formula  system  functional  calculated band gap [eV]  expt.
antifluorite Mg₂Ge  using the r²SCAN-relaxed structure  evGW0  0.8  band gap = 0.53 eV (300 K, indirect)